Computed values

AgGeIO₆ (space group P3̄1c, No. 163) | r²SCAN | energy above the hull (EAH) 50 meV atom⁻¹ | cohesive energy (E_coh) 3.52 eV per atom | density 5.78 g/cm3 | formation enthalpy with spin-orbit coupling -0.725 eV per atom
Ag₄RhF₇ (silver rhodium fluoride) (space group C2/m, No. 12) | r²SCAN | energy above the hull (EAH) 66 meV atom⁻¹ | cohesive energy (E_coh) 3.27 eV per atom | density 6.59 g/cm3
V₄O₇F₅ (space group P1, No. 1) | r2SCAN+U | energy above the hull (EAH) 15 meV atom⁻¹ | density 3.41 g/cm3
FrBeCl3 (space group C2/m) | r2SCAN+rVV10 | energy above the hull (EAH) 0.0 meV atom⁻¹ | density 3.92 g/cm3 | formation enthalpy with spin-orbit coupling -2.019 eV per atom
CrVO₃ (chromium vanadium oxide) (space group P1, No. 1) | r2SCAN+U | energy above the hull (EAH) 9 meV atom⁻¹ | density 5.05 g/cm3
RbMnSnBr₅ (rubidium manganese tin bromide) (space group C2/c, No. 15) | r2SCAN+U+rVV10 | energy above the hull (EAH) 77 meV atom⁻¹ | density 3.80 g/cm3 | formation enthalpy with spin-orbit coupling -1.228 eV per atom
Ag₃SbBr₂F₆ (space group C2/m, No. 12) | r²SCAN | energy above the hull (EAH) 2 meV atom⁻¹ | cohesive energy (E_coh) 3.22 eV per atom | density 5.22 g/cm3 | formation enthalpy with spin-orbit coupling -1.626 eV per atom
Tl3SbCl6 (space group P21/c) | r2SCAN+rVV10 | energy above the hull (EAH) 27 meV atom⁻¹ | cohesive energy (E_coh) 2.93 eV per atom | density 5.17 g/cm3 | formation enthalpy with spin-orbit coupling -1.102 eV per atom
GaCuP₂Cl₄ (space group Ccce, No. 68) | r2SCAN+rVV10 | energy above the hull (EAH) 9 meV atom⁻¹ | cohesive energy (E_coh) 3.32 eV per atom | density 2.88 g/cm3
GaCrF₅ (gallium chromium fluoride) (space group C2/c, No. 15) | r2SCAN+U | energy above the hull (EAH) 60 meV atom⁻¹ | density 4.02 g/cm3
EuGeN₂ (space group I4̄2d, No. 122) | r²SCAN | energy above the hull (EAH) 42 meV atom⁻¹ | cohesive energy (E_coh) 4.63 eV per atom | density 7.47 g/cm3
pyrite-type PtP2 (space group Pa-3) | r²SCAN | energy above the hull (EAH) 0.0 meV atom⁻¹ | cohesive energy (E_coh) 4.94 eV per atom | density 9.10 g/cm3 | formation enthalpy with spin-orbit coupling -0.793 eV per atom; vs experimental value: density = 9.238 g/cm³ (300 K)
Sr₅ZnGa₆S₁₅ (strontium zinc gallium sulfide) (space group Ama2, No. 40) | r²SCAN | energy above the hull (EAH) 28 meV atom⁻¹ | cohesive energy (E_coh) 4.14 eV per atom | density 3.65 g/cm3
Pb₃Se₂O₆I₂ (space group C2/c, No. 15) | r²SCAN | energy above the hull (EAH) 0.0 meV atom⁻¹ | cohesive energy (E_coh) 3.59 eV per atom | density 6.56 g/cm3 | formation enthalpy with spin-orbit coupling -0.966 eV per atom; vs experimental value: Pb3Se2O6I2 (monoclinic): density = 6.84 g/cm³ (calculated from X-ray cell)
Cu₂MgCr₄S₈ (copper magnesium chromium sulfide) (space group R3̄m, No. 166) | r²SCAN | energy above the hull (EAH) 20 meV atom⁻¹ | cohesive energy (E_coh) 4.12 eV per atom | density 4.06 g/cm3
C₁₀H₈Cl₂N₈Zn (space group Cc, No. 9) | r2SCAN+rVV10 | energy above the hull (EAH) 172 meV atom⁻¹ | cohesive energy (E_coh) 4.94 eV per atom | density 1.91 g/cm3
Na₂LaBiO₄ (sodium lanthanum bismuth oxide) (space group P2/m, No. 10) | r²SCAN | energy above the hull (EAH) 87 meV atom⁻¹ | cohesive energy (E_coh) 4.59 eV per atom | density 6.12 g/cm3 | formation enthalpy with spin-orbit coupling -2.062 eV per atom
C₁₄H₈CuN₈ (space group Cc, No. 9) | r2SCAN+rVV10 | energy above the hull (EAH) 291 meV atom⁻¹ | cohesive energy (E_coh) 5.31 eV per atom | density 1.75 g/cm3
Y₃SbO₃ (space group C2/m, No. 12) | r²SCAN | energy above the hull (EAH) 39 meV atom⁻¹ | cohesive energy (E_coh) 6.47 eV per atom | density 5.59 g/cm3 | formation enthalpy with spin-orbit coupling -3.127 eV per atom
CrVI₆ (chromium vanadium iodide) (space group C2/c, No. 15) | r2SCAN+U+rVV10 | energy above the hull (EAH) 3 meV atom⁻¹ | density 5.14 g/cm3 | formation enthalpy with spin-orbit coupling -0.559 eV per atom
Ba₃NiOs₂O₉ (barium nickel osmium oxide) (space group P3̄m1, No. 164) | r2SCAN+U | energy above the hull (EAH) 0.0 meV atom⁻¹ | density 8.42 g/cm3 | formation enthalpy with spin-orbit coupling -2.168 eV per atom
CsInNpCl₆ (cesium indium neptunium chloride) (space group P312, No. 149) | r2SCAN+U | energy above the hull (EAH) 131 meV atom⁻¹ | density 3.20 g/cm3
Cs2VSeS2 (space group C2/m) | r2SCAN+rVV10 | energy above the hull (EAH) 6 meV atom⁻¹ | cohesive energy (E_coh) 3.95 eV per atom | density 3.75 g/cm3
CrP₂O₆ (space group C2/c, No. 15) | r2SCAN+U | energy above the hull (EAH) 50 meV atom⁻¹ | density 3.03 g/cm3
Li3Ag3CuF8 (space group C2/m) | r2SCAN+U | energy above the hull (EAH) 39 meV atom⁻¹ | density 5.25 g/cm3
CsGdMnTe₃ (cesium gadolinium manganese telluride) (space group Cmcm, No. 63) | r2SCAN+rVV10 | energy above the hull (EAH) 0.0 meV atom⁻¹ | cohesive energy (E_coh) 3.99 eV per atom | density 5.51 g/cm3 | formation enthalpy with spin-orbit coupling -1.314 eV per atom
Tl₃Sr₂NpSe₆ (thallium strontium neptunium selenide) (space group C2/m, No. 12) | r2SCAN+rVV10 | energy above the hull (EAH) 48 meV atom⁻¹ | cohesive energy (E_coh) 4.02 eV per atom | density 6.78 g/cm3
PaBaPN₄ (space group P2₁/m, No. 11) | r²SCAN | energy above the hull (EAH) 70 meV atom⁻¹ | cohesive energy (E_coh) 5.79 eV per atom | density 6.95 g/cm3 | formation enthalpy with spin-orbit coupling -1.382 eV per atom
K₂LaNpO₆ (potassium lanthanum neptunium oxide) (space group Fm3̄m, No. 225) | r²SCAN | energy above the hull (EAH) 26 meV atom⁻¹ | cohesive energy (E_coh) 5.52 eV per atom | density 5.39 g/cm3 | formation enthalpy with spin-orbit coupling -2.864 eV per atom
Tl₄InI₅ (thallium indium iodide) (space group I4/m, No. 87) | r2SCAN+rVV10 | energy above the hull (EAH) 29 meV atom⁻¹ | cohesive energy (E_coh) 2.59 eV per atom | density 6.22 g/cm3 | formation enthalpy with spin-orbit coupling -0.585 eV per atom
KNaFe₂Br₈ (potassium sodium iron bromide) (space group P3̄, No. 147) | r2SCAN+U+rVV10 | energy above the hull (EAH) 24 meV atom⁻¹ | density 3.55 g/cm3
Rb₂Pb₄O₇ (rubidium lead oxide) (space group P1̄, No. 2) | r²SCAN | energy above the hull (EAH) 0.0 meV atom⁻¹ | cohesive energy (E_coh) 3.78 eV per atom | density 7.40 g/cm3 | formation enthalpy with spin-orbit coupling -1.199 eV per atom